Compound & Space group & Theory & Remark & Result \\
\hline
CuZnCoFeS4 & P-4m2, No. 115 & r²SCAN+rVV10 & - & total spin moment per formula unit 0.00 μB \\
Ca11Au4In9 & Cmmm, No. 65 & DFT (r2SCAN) & - & net moment m per formula unit 0.00 μ_B \\
CrZnSe2 & P3m1 & DFT-PBE & - & magnetic moment 4.0 μB per formula unit \\
Co3Pt2Pd & P4/mmm, No. 123 & DFT-PBEsol & - & total spin moment 6.63 μB/formula unit \\
Heusler-type Mn3Si & - & DFT (r2SCAN) & - & magnetic moment 1.0 μB/formula unit \\
UO3 & Pm-3n, No. 223 & r²SCAN+U & the magnetic order is undecided & total magnetic moment 0.00 μB per formula unit \\
corundum-type V2O3 & - & BEEF-vdW & other calculations of this phase find no net moment & total spin moment 4.0 μB per formula unit \\
Fr2LiYbCl6 & Fm-3m, No. 225 & r²SCAN+rVV10 & - & M_tot 1.0 μB per formula unit \\
LiTeOF5 & P1 & DFT (r2SCAN) & - & total spin moment 0.00 μB/formula unit \\
U4Ir4TlIn & P4/m, No. 83 & DFT (LDA) & another spin order may be lower & total spin moment 1.60 μB per formula unit \\
BiAl2Se4 & P4/nnc, No. 126 & HSEsol & - & M_tot 0.00 μB per formula unit \\
VHfCN & P4/mmm & DFT-PBEsol & doubtful & M_tot 0.16 μB per formula unit \\
paramelaconite (Cu4O3) & - & r²SCAN+U+rVV10 & - & magnetic moment 0.00 μB per formula unit \\
Mo5Ge3 & I4/mcm, No. 140 & DFT (r2SCAN) & - & magnetic moment 0.00 μB/formula unit \\
NaLaO2 & Fd-3m & DFT (r2SCAN) & - & total spin moment 0.00 μB/formula unit \\
NbRu3Ga4 & Im-3m & DFT (r2SCAN) & - & total magnetic moment per formula unit 0.00 μB \\